## Nb2 Se8 Te1 (I422)
r2SCAN+rVV10 results
G: 8.7 GPa
Young's modulus of elasticity: 23.7 GPa
Poisson's ratio: 0.36
crystal density: 5.43 g/cm3
bulk modulus: 27.4 GPa
elastic anisotropy (universal index): 31

## CaAg2GaS4 (I-42m)
r²SCAN results
calculated electronic band gap: 0.00 eV

## Fm-3m Ag(111) on Pm-3m LaAlO3(110)
r2SCAN+rVV10 results
minimum atom–atom distance between film and substrate: 2.24 Å
dipole potential step across the interface: 0.747 eV

## Ca2 Co3 La4 Ni1 (Cm)
r²SCAN results
average volume per atom: 26.7 Å³ per atom

## Al3 Pd1 Si2 Zr3 (P6̄2m)
HSE results
calculated electronic band gap: 0.00 eV

## LiRuC2O6 (R-3)
WC results
remark: doubtful: it includes the strain energy of another functional's geometry
ΔHf: -1.38 eV per atom

## V14MoIr (P4/mmm), neutral V vacancy (site 1 of 5), 32-atom cell, from the pure elements
r2SCAN+SOC results
remark: doubtful: it includes the strain energy of another functional's geometry
energy of formation: 3.24 eV

## Cl3 N1 Y2 (Pbcn), T = 300 K
r²SCAN results
wavenumber below which modes carry 50% of the heat in a polycrystal with 100 nm grains: 86 cm^-1
wavenumber below which modes carry 90% of the heat in a polycrystal with 100 nm grains: 485 cm^-1

## Ba2RhPt4Sb3 (P-4m2)
r²SCAN results
density of states at the Fermi level: 0.58 per eV per atom

## Ni5 O8 Sn1 (Cmmm)
r2SCAN+U results
largest atomic magnetic moment: 1.67 Bohr magnetons
spontaneous magnetization: 0.00 T
energetic preference for ferromagnetism over the lowest-lying alternative ordering: -95 meV per magnetic atom

## Ag5 Mg1 (Cmmm)
r²SCAN results
absorptive part of the interband relative permittivity at 3 eV: 3.8
absorptive part of the interband relative permittivity at 5 eV: 3.7

## LiPbVCl6 (P312)
r2SCAN+U results
absolute value of eQV_zz/h at the chlorine nucleus: 19.7 MHz
maximum chlorine nuclear quadrupole resonance (NQR) frequency: 10.4 MHz